* monoclinic IrCuAl₄ [C2/m]: HSE06 Debye temperature from elastic constants 417.4 K
* tetragonal Cs₂MgSiS₄ [I-42m]: PBEsol Debye temperature from elastic constants 205.4 K
* rhombohedral Hf₂GaC [R-3m]: PBEsol Debye temperature from elastic constants 387.3 K
* tetragonal Rb₂PBr₅ [I4mm]: HISS Debye temperature from elastic constants 130.8 K
* hexagonal IrCuAl₂ [P-6m2]: HSE06 Debye temperature from elastic constants 393.1 K
* tetragonal Ir₂InAl [P4/mmm]: HSE06 Debye temperature from elastic constants 352.2 K